## glassy (ZrO$_{2}$)$_{0.715}$(Y$_{2}$O$_{3}$)$_{0.212}$(TiO$_{2}$)$_{0.073}$
r²SCAN+rVV10 results
remark: a learned potential made the glass
vibrational entropy at 300 K: 2.35 k_B per atom
zero-point vibrational energy: 65.7 meV/atom

## glassy (Al$_{2}$O$_{3}$)$_{0.75}$(Y$_{2}$O$_{3}$)$_{0.25}$
r²SCAN+rVV10 results
remark: a learned potential made the glass
vibrational entropy at 300 K: 1.83 k_B per atom
zero-point vibrational energy: 83.3 meV/atom

## non-crystalline Co$_{82}$Ta$_{18}$
r2SCAN meta-GGA results
remark: a learned potential made the glass; some cells are partly ordered
vibrational entropy at 300 K: 3.80 k_B per atom
zero-point vibrational energy: 34.2 meV/atom

## glassy As$_{39}$S$_{61}$
r²SCAN+rVV10 results
remark: a learned potential made the glass
vibrational entropy at 300 K: 4.11 k_B per atom
zero-point vibrational energy: 37.4 meV/atom

## glassy Ge$_{5}$Te$_{81}$Se$_{14}$
r²SCAN+rVV10 results
remark: a learned potential made the glass
vibrational entropy at 300 K: 6.05 k_B per atom
zero-point vibrational energy: 17.8 meV/atom

## glassy Ag$_{11}$Se$_{60}$S$_{29}$
r²SCAN+rVV10 results
remark: a learned potential made the glass
vibrational entropy at 300 K: 5.00 k_B per atom
zero-point vibrational energy: 28.1 meV/atom

## glassy (HfO$_{2}$)$_{0.883}$(Ta$_{2}$O$_{5}$)$_{0.117}$
r²SCAN+rVV10 results
remark: a learned potential made the glass
vibrational entropy at 300 K: 2.47 k_B per atom
zero-point vibrational energy: 68.4 meV/atom

## glassy SiO$_{1.556}$N$_{0.296}$
r²SCAN+rVV10 results
remark: a learned potential made the glass; the cells have voids
vibrational entropy at 300 K: 1.55 k_B per atom
zero-point vibrational energy: 106 meV/atom

## glassy (In$_{2}$O$_{3}$)$_{0.472}$(ZnO)$_{0.425}$(Ga$_{2}$O$_{3}$)$_{0.102}$
r²SCAN+rVV10 results
remark: a learned potential made the glass
vibrational entropy at 300 K: 2.72 k_B per atom
zero-point vibrational energy: 60.4 meV/atom

## glassy Ge$_{27}$Se$_{50}$S$_{23}$
r²SCAN+rVV10 results
remark: a learned potential made the glass
vibrational entropy at 300 K: 4.47 k_B per atom
zero-point vibrational energy: 33.1 meV/atom

## glassy (In$_{2}$O$_{3}$)$_{0.54}$(Ga$_{2}$O$_{3}$)$_{0.23}$(SnO$_{2}$)$_{0.23}$
r²SCAN+rVV10 results
remark: a learned potential made the glass
vibrational entropy at 300 K: 2.55 k_B per atom
zero-point vibrational energy: 64.1 meV/atom

## amorphous Si51B25Zn24 oxide
r²SCAN+rVV10 results
remark: a learned potential made the glass; the cells have voids
vibrational entropy at 300 K: 1.95 k_B per atom
zero-point vibrational energy: 102 meV/atom

## amorphous Al64Sr22Hf7Si7 oxide
r²SCAN+rVV10 results
remark: a learned potential made the glass
vibrational entropy at 300 K: 2.03 k_B per atom
zero-point vibrational energy: 82.4 meV/atom

## glassy (ZrO$_{2}$)$_{0.758}$(Ta$_{2}$O$_{5}$)$_{0.205}$(Nb$_{2}$O$_{5}$)$_{0.037}$
r²SCAN+rVV10 results
remark: a learned potential made the glass
vibrational entropy at 300 K: 2.32 k_B per atom
zero-point vibrational energy: 69.9 meV/atom

## glassy (ZnO)$_{0.675}$(Ga$_{2}$O$_{3}$)$_{0.325}$
r²SCAN+rVV10 results
remark: a learned potential made the glass
vibrational entropy at 300 K: 2.59 k_B per atom
zero-point vibrational energy: 64.9 meV/atom

## glassy Al$_{0.91}$Zr$_{0.09}$O$_{0.756}$N$_{0.526}$
r²SCAN+rVV10 results
remark: a learned potential made the glass
vibrational entropy at 300 K: 1.55 k_B per atom
zero-point vibrational energy: 90.6 meV/atom

## glassy (SiO$_{2}$)$_{0.691}$(B$_{2}$O$_{3}$)$_{0.235}$(CaO)$_{0.074}$
r²SCAN+rVV10 results
remark: a learned potential made the glass; the cells have voids
vibrational entropy at 300 K: 1.70 k_B per atom
zero-point vibrational energy: 112 meV/atom

## glassy (HfO$_{2}$)$_{0.68}$(SiO$_{2}$)$_{0.32}$
r²SCAN+rVV10 results
remark: a learned potential made the glass
vibrational entropy at 300 K: 2.23 k_B per atom
zero-point vibrational energy: 79.1 meV/atom

## glassy (TiO$_{2}$)$_{0.5}$(ZrO$_{2}$)$_{0.36}$(SiO$_{2}$)$_{0.14}$
r²SCAN+rVV10 results
remark: a learned potential made the glass
vibrational entropy at 300 K: 2.07 k_B per atom
zero-point vibrational energy: 76.7 meV/atom

## non-crystalline Co$_{65}$Ni$_{20}$P$_{15}$
r2SCAN meta-GGA results
remark: a learned potential made the glass; some cells are partly ordered
vibrational entropy at 300 K: 3.50 k_B per atom
zero-point vibrational energy: 38.8 meV/atom

## glassy In$_{9}$As$_{40}$Se$_{51}$
r²SCAN+rVV10 results
remark: a learned potential made the glass
vibrational entropy at 300 K: 4.98 k_B per atom
zero-point vibrational energy: 25.8 meV/atom

## amorphous Ta59Bi41 oxide
r²SCAN+rVV10 results
remark: a learned potential made the glass
vibrational entropy at 300 K: 2.85 k_B per atom
zero-point vibrational energy: 63.5 meV/atom

## glassy (ZrO$_{2}$)$_{0.74}$(HfO$_{2}$)$_{0.2}$(SiO$_{2}$)$_{0.06}$
r²SCAN+rVV10 results
remark: a learned potential made the glass
vibrational entropy at 300 K: 2.25 k_B per atom
zero-point vibrational energy: 70.3 meV/atom

## glassy (SiO$_{2}$)$_{0.54}$(Al$_{2}$O$_{3}$)$_{0.255}$(La$_{2}$O$_{3}$)$_{0.204}$
r²SCAN+rVV10 results
remark: a learned potential made the glass
vibrational entropy at 300 K: 2.06 k_B per atom
zero-point vibrational energy: 85.9 meV/atom

## non-crystalline Mo$_{72}$Ni$_{28}$
r2SCAN meta-GGA results
remark: a learned potential made the glass
vibrational entropy at 300 K: 3.93 k_B per atom
zero-point vibrational energy: 32.1 meV/atom

## amorphous Co54Fe31Hf15
r2SCAN meta-GGA results
remark: a learned potential made the glass; some cells are partly ordered
vibrational entropy at 300 K: 3.80 k_B per atom
zero-point vibrational energy: 34.1 meV/atom

## amorphous Hf86La14 oxide
r²SCAN+rVV10 results
remark: a learned potential made the glass
vibrational entropy at 300 K: 2.54 k_B per atom
zero-point vibrational energy: 65.3 meV/atom

## glassy (Al$_{2}$O$_{3}$)$_{0.481}$(HfO$_{2}$)$_{0.281}$(TiO$_{2}$)$_{0.237}$
r²SCAN+rVV10 results
remark: a learned potential made the glass
vibrational entropy at 300 K: 1.82 k_B per atom
zero-point vibrational energy: 83.7 meV/atom

## non-crystalline Ca$_{60}$Al$_{20}$Ga$_{20}$ (at.%)
r2SCAN meta-GGA results
remark: a learned potential made the glass
vibrational entropy at 300 K: 4.59 k_B per atom
zero-point vibrational energy: 26.2 meV/atom

## amorphous Ta80Y14Al6 oxide
r²SCAN+rVV10 results
remark: a learned potential made the glass
vibrational entropy at 300 K: 2.43 k_B per atom
zero-point vibrational energy: 71.7 meV/atom

## amorphous Si50K30P20 oxide
r²SCAN+rVV10 results
remark: a learned potential made the glass
vibrational entropy at 300 K: 2.23 k_B per atom
zero-point vibrational energy: 92.9 meV/atom

## glassy Ge$_{42}$S$_{58}$
r²SCAN+rVV10 results
remark: a learned potential made the glass
vibrational entropy at 300 K: 3.82 k_B per atom
zero-point vibrational energy: 39.2 meV/atom